## La2ZnTiO6 (space group P21/c)
r2SCAN results
Fröhlich α (holes): 2.62
polaronic binding energy of a hole: 191 meV
effective mass of the hole polaron: 1.9 m_e
average longitudinal optical (LO) phonon energy: 71 meV

## Y2Fe6Ge3 (space group P-62m, hexagonal)
r2SCAN results
magnetic moment: 0.0 μB/atom

## PrB6 (space group Pm-3m, cubic)
r2SCAN results
absorption cross section per particle volume (C_abs/V) for a small sphere immersed in water, 400 to 700 nm: 14 μm²/μm³
absorption cross section per particle volume (C_abs/V) for a small sphere immersed in water, 700 to 1350 nm: 24 μm²/μm³

## Ru2CrGe (space group P4/mmm)
r2SCAN results
Fermi-level density of states: 0.28 per eV per atom

## ordered Ta5Se0.5S1.5 (space group P4mm, tetragonal)
r2SCAN+rVV10 results
lightness in the CIE L*a*b* color space: 77
a* (CIELAB colour): -1
CIELAB yellow-blue coordinate b*: 8
CIELAB chroma C*: 8

## Hg2Sn3S8 (space group C2/m, monoclinic)
r2SCAN+rVV10 results
energy above the convex hull: 29 meV/atom
cohesive energy per atom: 3.21 eV atom⁻¹
D_calc: 5.60 g cm⁻³
ΔH_f (incl. SOC): -0.408 eV atom⁻¹

## rocksalt ScN (space group Fm-3m, cubic), N_i defect
r2SCAN with HSE06 band edges results
number of unpaired spins in charge state +1: 0.00
number of unpaired spins in charge state 0: 1
number of unpaired spins in charge state -1: 0.00

## HfCl2 (space group P21/m, monoclinic)
r2SCAN+rVV10 results
energy above the convex hull: 68 meV/atom
cohesive energy per atom: 4.92 eV atom⁻¹
D_calc: 6.37 g cm⁻³
ΔH_f (incl. SOC): -1.811 eV atom⁻¹

## Fe4Pd4Pt5 (space group I4/m), on the lattice of Fe4Pd4Ni5
r2SCAN results
magnetic moment: 1.2 μB/atom

## HgIn5Br6 (space group C2/m, monoclinic)
HSE06 results
theoretical electronic band gap: 0.6 eV

## Ba2TiMnSe6 (space group P-3m1, trigonal), +1.5% equibiaxial strain in (0001)
HSE06 results
remark: not the ground state
theoretical electronic band gap: 0.0 eV

## (1 1 1) Sr4Ti4O11 surface (space group Amm2, orthorhombic), terminated by 2 Ti, with Sr2O6 beneath
r2SCAN results
work function Φ: 3.1 eV

## CsRb2BO3 (space group Pmmn, orthorhombic)
r2SCAN results
m*_h,a: 8.6 m_e
effective mass of holes in the b direction: 16 m_e
hole eff. mass (c direction): 18 m_e

## C32H36N8O2Tl2 (space group P-1, triclinic)
r2SCAN+rVV10 results
bulk-to-shear modulus ratio: 2.29
longitudinal acoustic velocity: 3.13 km s⁻¹
shear wave velocity: 1.64 km s⁻¹
average sound velocity: 1.84 km s⁻¹
Debye temperature: 258 K
κ_ph,min: 0.79 W/(m·K)

## CuNiPuO6 (space group P42nm)
HSE06 results
theoretical direct band gap: 0.99 eV

## Ca3Y2UAs6 (space group C2/m, monoclinic)
HSE06 results
theoretical direct band gap: 1.36 eV
theoretical band gap with SOC: 1.01 eV
theoretical E_g^dir (with SOC): 1.24 eV